DFT results

r²SCAN shifted to the HSE06 gap predicts that KCuP2O6 in C2/c has a long-wavelength refractive index of 1.59, an optical permittivity ε_opt of 2.53, a refractive index at a wavelength of 589 nm of 1.61, a zero-frequency electronic birefringence Δn(0) of 0.032, an optical anisotropy Δn (589 nm) of 0.034 and a νd of 59.
GLLB-SC predicts that ringwoodite (Mg2SiO4) (+1.5% [111] uniaxial strain) has a calculated minimum direct energy gap of 8.703 eV. As measured, unstrained Mg2SiO4 (forsterite, Pnma) has a band gap of 8.7 eV (300 K, normal-incidence specular reflectance).
r²SCAN+rVV10 predicts that CaLaSe2 in I4_1/amd has an imaginary part of the interband dielectric function at 3 eV of 0.72 and an imaginary part of the interband dielectric function at 5 eV of 8.3.
r²SCAN gives a Ni2Ge/AlGaAs2(001) stack an interface energy of 1.28 J/m^2.
SG4 predicts that α-PbO in P4/nmm has a directionally averaged hole effective mass (harmonic mean) of 2.583 m₀.
GGA-PBEsol predicts that a (11-20)-oriented surface of Ti4AuInC2 in P-6m2 (7.7 Å thin film) has a surface formation energy of 2.3 J/m^2.
r²SCAN gives amorphous Mo72W16Si12 (remark: a learned potential made the glass) a mass density of 10.766 g cm⁻³, an average atomic coordination of 12.747, an avg. bond length of 2.856 angstrom and a per-atom formation energy of 0.198 eV atom⁻¹.
a dielectric-dependent hybrid + spin-orbit coupling predicts that a β-AlGa0.75In0.25O3/β-AlGaO3 heterostructure on a (−201) β-Ga2O3 substrate (remark: this method failed a lab check: barrier for holes) has a valence band offset (β-AlGa0.75In0.25O3 relative to β-AlGaO3) of 0.149 eV.
r²SCAN+rVV10 predicts that C15H10ClNO in P-1 has a bulk/shear modulus ratio of 1.86, a longitudinal speed of sound of 3.91 km/s, a sound velocity vT (shear mode) of 2.18 km/s, an average sound speed v_avg of 2.43 km/s, a Debye temperature (ΘD) of 336 K and a minimum phonon thermal conductivity of 0.99 W/(m·K).
r²SCAN gives CoSbS in P2_13 (300 K) a cutoff frequency for 50% of the phonon heat transport in 100 nm grains of 87 cm^-1 and a cutoff frequency for 90% of the phonon heat transport in 100 nm grains of 137 cm^-1.
r²SCAN+rVV10 predicts that LaHICl in P6_3mc (600 K) has a 50% thermal conductivity accumulation frequency of 46 cm^-1 and a 90% thermal conductivity accumulation frequency of 114 cm^-1.
HSE gives Na_i in amorphous Y40O60 (mean of the individual site values) (remark: this method missed its lab check; a learned potential made the glass; only 2 of 6 sites gave a value) a vertical transition level (0 → +1) relative to the valence band maximum of 3.42 eV and a vertical charge transition level below the CBM, charge 0 to +1 of 1.66 eV.
r²SCAN predicts that a-Ta0.9In0.1O2.4 on top of GaN (remark: a learned potential made the glass) has an insulator mass density ρ of 6.808 g cm⁻³ and an electronic dielectric constant of the gate insulator of 3.933.
r²SCAN predicts that Sr4AgSn8 in Pmm2 has a DOS at the Fermi level of 0.52 per eV per atom.
r²SCAN predicts that ordered PdIn0.25Ga0.75 in R3 has an optical dielectric constant (real part, 633 nm) of 0.99 and an optical dielectric constant (imaginary part, 633 nm) of 29.
r²SCAN predicts that Fe6CoRh in P4/mmm has a ⟨ε2^inter⟩ (800–2500 nm) of 37.